| formula | symmetry | functional | remark | magnetic moment [μB per formula unit] |
|---|---|---|---|---|
| Ba<sub>2</sub>La<sub>7</sub>In<sub>3</sub>N<sub>3</sub> | Cmmm, No. 65 | DFT (PBE) | - | 0.00 |
| Co<sub>6</sub>PtPd | Cm, No. 8 | DFT (PBEsol) | another spin order may be lower | 11.08 |
| Na<sub>3</sub>AuB<sub>3</sub>H<sub>3</sub> | Im-3, No. 204 | DFT (r2SCAN) | - | 0.00 |
| LaGa2Al2 | I4/mmm | DFT (r2SCAN) | - | 0.00 |